{"compound": "orthorhombic PtSi(011) on top of cubic Si(111)", "method": "r²SCAN+rVV10", "shortest film–substrate distance [Å]": 2.31}
{"compound": "hexagonal NbSi2(0001) on top of rhombohedral InSe(0001)", "method": "r²SCAN+rVV10", "shortest film–substrate distance [Å]": 2.65, "interface dipole [eV]": -0.523}
{"compound": "hexagonal V2AlC(10-10) on top of orthorhombic MgTe2O5(110)", "method": "r²SCAN+rVV10", "shortest film–substrate distance [Å]": 1.78, "interface dipole [eV]": -1.80}
{"compound": "P63/mmc V2GaC(0001) on R-3m CuGaO2(11-20)", "method": "r²SCAN+rVV10", "shortest film–substrate distance [Å]": 1.97, "interface dipole [eV]": 0.89}
{"compound": "bcc Na(110) on top of monoclinic Nb2O5(100), coincidence cell 2", "method": "r²SCAN+rVV10", "shortest film–substrate distance [Å]": 2.23, "interface dipole [eV]": -1.94}
{"compound": "δ-Ni2Si(101) on top of monoclinic As2S3(010)", "method": "r²SCAN+rVV10", "shortest film–substrate distance [Å]": 2.18, "interface dipole [eV]": -0.16}
{"compound": "orthorhombic AuSn4(010) on top of cubic PbTe(100)", "method": "r²SCAN+rVV10", "shortest film–substrate distance [Å]": 2.92}
{"compound": "trigonal SiO2(10-10) on top of orthorhombic LaGaO3(110)", "method": "r²SCAN+rVV10", "shortest film–substrate distance [Å]": 1.62}
{"compound": "I4/m Zr5Te4(100) on Ia-3 Gd2O3(110)", "method": "r²SCAN+rVV10", "shortest film–substrate distance [Å]": 2.06, "interface dipole [eV]": 1.94}
{"compound": "tetragonal CoPt(001) on top of cubic SiGe(110)", "method": "r²SCAN+rVV10", "shortest film–substrate distance [Å]": 2.25, "interface dipole [eV]": -0.524}
{"compound": "R-3m LaSb5O12(10-14) on Pnma GeS(001)", "method": "r²SCAN+rVV10", "shortest film–substrate distance [Å]": 1.78}
{"compound": "rock-salt NaI(100) on top of trigonal GeO2(10-11)", "method": "r²SCAN+rVV10", "shortest film–substrate distance [Å]": 2.13}